LaPt2Ga2 (space group P4/nmm) by HSEsol -> theoretical band-gap energy 0.00 eV
CuGa<sub>2</sub>AsTe<sub>2</sub> (space group I-4m2), at T = 600 K by r2SCAN+rVV10 -> wavenumber below which modes carry 50% of the heat in a polycrystal with 100 nm grains 56 cm^-1, wavenumber below which modes carry 90% of the heat in a polycrystal with 100 nm grains 111 cm^-1
Ca<sub>3</sub>AlP<sub>3</sub> (space group P-1) by r2SCAN+rVV10 shifted to the HSE06 gap -> theoretical absorption onset relative to the band gap 0.21 eV, direct absorption edge (α = 10 μm⁻¹) 2.89 eV, direct absorption coefficient at 589 nm 0.00 per μm, η<sub>max</sub> of an ideal 0.5 μm thick solar cell (direct transitions only) 10.1 %
TlH<sub>2</sub>PO<sub>4</sub> (space group P-1) by DFT (r2SCAN) -> ΔE(VB1–VB2) 0.00 eV
SrYAuTe<sub>2</sub>S (space group Cmcm) by r2SCAN+rVV10 -> electron effective mass 0.64 m₀
ordered HfTa<sub>0.5</sub>Nb<sub>0.5</sub>C<sub>2</sub> (space group I4/mmm) by DFT-PBEsol -> min. optical phonon freq. at Γ (imag. as negative) 160.1 cm^-1, ρ<sub>ph</sub>(300 K) in the ab plane 19.34 uOhm cm, phonon resistivity ρ<sub>ph</sub> parallel to c at T = 300 K 15.00 uOhm cm, electron-phonon coupling constant λ 0.586, electron MFP at 300 K 6.142 nm
AgCuAl<sub>2</sub>Se<sub>4</sub> (space group I-42m), Cu-site Co, defect formation energy minimized over growth conditions by r2SCAN with HSE06 band edges (remark: further charges may be stable) -> formation energy in the +1 charge state with the Fermi level at the valence band maximum -0.50 eV, formation energy in the 0 charge state with the Fermi level at the valence band maximum 0.46 eV
P-3m1 MgAl2C2(10-11) on Pnma Sr2Ge(001) by r2SCAN+rVV10 with HSE06 band edges -> band offset VBM(MgAl<sub>2</sub>C<sub>2</sub>) − VBM(Sr<sub>2</sub>Ge) -0.541 eV, band offset CBM(MgAl<sub>2</sub>C<sub>2</sub>) − CBM(Sr<sub>2</sub>Ge) 1.20 eV
La2Ga2Te (space group R-3m) by r2SCAN+rVV10 (remark: metallic, and in good metals electrons carry most of the heat) -> B/G 1.43, longitudinal wave velocity 4.36 km s⁻¹, S-wave velocity V<sub>S</sub> 2.63 km s⁻¹, average acoustic velocity 2.90 km s⁻¹, Debye temperature 286 K, glass limit of κ<sub>lat</sub> 0.58 W/(m K)
CuInGeS4 (space group I-4) by DFT (r2SCAN) -> static dielectric constant ε<sub>0</sub> 9.4
MgYCuAs2 (space group Cm) by DFT (r2SCAN) -> volume 20.6 Å³/atom
Ni<sub>2</sub>AlO<sub>4</sub> (space group Imma) by r2SCAN+U -> mass density 5.19 g cm⁻³
LaMgNi2Zn2 (space group P-3m1) by DFT (r2SCAN) -> Mg NQCC (absolute value) 4.86 MHz, highest nuclear quadrupole resonance frequency of magnesium 1.46 MHz, EFG tensor eigenvalue V<sub>zz</sub> for Ni 2.58 ×10²¹ V/m², asymmetry parameter of the electric field gradient at Ni 0.00, Ni NQCC (absolute value) 10.1 MHz, highest nuclear quadrupole resonance frequency of nickel 5.06 MHz
KCdVCl<sub>6</sub> (space group Cc) by r2SCAN+U+rVV10 -> spacing between the uppermost valence band and the next one of like spin 0.00 eV
SrCuSn<sub>2</sub> (space group Cmcm), isolated As impurity by DFT (r2SCAN) (remark: it replaces Sn; with a chemical potential of -0.27 eV for the replaced atom) -> heat of solution ΔH<sub>sol</sub> from the pure element -0.64 eV
AgZnScTe<sub>3</sub> (space group R3m) by DFT (r2SCAN) -> enthalpy of formation -0.79 eV/atom
ordered HgTe<sub>0.5</sub>Se<sub>0.25</sub>S<sub>0.25</sub> (space group I-42m) by r2SCAN with spin–orbit coupling (remark: The undoped crystal's own electrons and holes change the coefficient by 10 μV/K or more up to 10¹⁹ per cm³ at 300 K, up to 10²⁰ at 600 K and up to 10²⁰ at 900 K, and the second set's often at heavier doping and lower temperature too. Those values, of which some even have their sign reversed, hang on the gap, and on giving electrons and holes the same relaxation time. r2SCAN usually makes a gap too narrow. HSE06 gives these bands no gap) -> intrinsic a-axis conductivity per unit relaxation time (σ<sub>a</sub>/τ) at T = 300 K 0.66 ×10¹⁸ per Ω m s, intrinsic a-axis conductivity per unit relaxation time (σ<sub>a</sub>/τ) at T = 600 K 2.1 ×10¹⁸ per Ω m s, intrinsic a-axis conductivity per unit relaxation time (σ<sub>a</sub>/τ) at T = 900 K 3.8 ×10¹⁸ per Ω m s, intrinsic σ/τ along c at 300 K 0.66 ×10¹⁸ per Ω m s, intrinsic σ/τ along c at 600 K 1.9 ×10¹⁸ per Ω m s, intrinsic σ/τ along c at 900 K 3.6 ×10¹⁸ per Ω m s
CaP6N12H4 (space group Cmce) by DFT (r2SCAN) -> vib. free energy (50 K) 148 meV atom⁻¹, vib. free energy (100 K) 147 meV atom⁻¹, vib. free energy (200 K) 144 meV atom⁻¹, vib. free energy (298 K) 136 meV atom⁻¹, vib. free energy (600 K) 86 meV atom⁻¹, vib. free energy (1000 K) -25 meV atom⁻¹
ordered PbSe<sub>0.8</sub>Te<sub>0.2</sub> (space group R-3m), pressure: 4 GPa by DFT-PBEsol -> min. optical phonon freq. at Γ (imag. as negative) 38.49 cm^-1
InTiMoO<sub>6</sub> (space group P4<sub>2</sub>nm) by r2SCAN+U -> maximum integrated spin magnetization within an atomic sphere 0.55 μ_B, total energy of the lowest non-AM ordering minus that of the lowest AM ordering -0.6 meV per magnetic atom
CuMgP4O12 (space group C2/c) by DFT (r2SCAN) -> magnetization 0.056 T
ScTi<sub>2</sub>N<sub>2</sub> (space group C2/m), double counting: following, bands: r2scan, kelvin: 600 by r2SCAN+DMFT at 600 K -> magnetic-ion contribution to the states at the poorer edge of the DMFT gap (0 if there is no gap or a wide band sets it) 0.00 %
Sc<sub>4</sub>Ru<sub>5</sub>In (space group P4/mmm) by DFT (r2SCAN) -> 3d-projected local density of states at the Fermi level per eV per scandium atom 0.31, 4d-projected local density of states at the Fermi level per eV per ruthenium atom 1.12, 5s-projected local density of states at the Fermi level per eV per indium atom 0.038, 5p-projected local density of states at the Fermi level per eV per indium atom 0.23
Li<sub>2</sub>BaMg<sub>2</sub>Ge<sub>2</sub> (space group R-3m) by HSE06 with spin–orbit coupling -> intrinsic σ/τ at 300 K 4.5 ×10¹⁸ per Ω m s, intrinsic σ/τ at 600 K 8.4 ×10¹⁸ per Ω m s, intrinsic σ/τ at 900 K 13 ×10¹⁸ per Ω m s
MoO<sub>3</sub> (space group P6/mmm) by DFT (r2SCAN) -> elastic bulk modulus 176 GPa
Mg<sub>4</sub>AlGaO<sub>7</sub> (space group P6<sub>3</sub>/mmc) by hybrid DFT (HSE06) -> theoretical band-gap energy 4.74 eV
Zr<sub>4</sub>AuAlN<sub>2</sub> (space group P-6m2) by DFT (r2SCAN) -> EFG tensor eigenvalue V<sub>zz</sub> for Al -5.12 ×10²¹ V/m², asymmetry parameter of the electric field gradient at Al 0.00, Al NQCC (absolute value) 18.2 MHz, highest nuclear quadrupole resonance frequency of aluminum 5.45 MHz, EFG tensor eigenvalue V<sub>zz</sub> for N -0.44 ×10²¹ V/m², asymmetry parameter of the electric field gradient at N 0.00
MgTiNi<sub>2</sub>Sb<sub>2</sub> (space group I-42d), at T = 600 K by DFT (r2SCAN) -> a-axis lattice thermal conductivity of a single 100 nm grain 3.8 W/(m K), intragranular κ<sub>lat</sub> along the b axis (grain size 100 nm) 3.8 W/(m K), c-axis κ<sub>ph</sub> within one 100 nm crystallite 3.5 W/(m K)
BaPrZnSbO<sub>6</sub> (space group Pc) by DFT (r2SCAN) -> volume 13.2 Å³/atom
AgCd (space group Pm-3m), (110) surface by DFT (r2SCAN) -> work function 4.41 eV
NbAl (space group Cm) by AM05 (remark: doubtful: it includes the strain energy of another functional's geometry) -> enthalpy of formation -0.24 eV/atom
Ca<sub>3</sub>AlN (space group Pm-3m) by DFT (r2SCAN) -> ħω_p (intraband, unscreened) 3.73 eV, ħω of the lowest plasmon 6.35 eV, α<sub>s</sub> (opaque sample) 60 %, luminous transmittance T<sub>lum</sub> for a 10 nm thin film 65 %, average interband ε₂ between 800 and 2500 nm 6.2